At the r²SCAN + spin-orbit coupling level, FeRhPt₂ in P4/mmm shows a magnetic anisotropy constant K of 5.23 MJ/m³, a magnetocrystalline anisotropy energy of 1.9 meV per magnetic atom, a magnetic anisotropy field H_K of 14 T, a magnetic hardness parameter κ of 2.70, an upper limit of the energy product of 179 kJ/m³ and a μ₀M_spin of 0.95 T.
According to r²SCAN + spin-orbit coupling, Fe₆NiIr in P4/mmm has a magnetic anisotropy constant K of -2.89 MJ/m³, a magnetocrystalline anisotropy energy of -0.25 meV per magnetic atom and a μ₀M_spin of 2.25 T.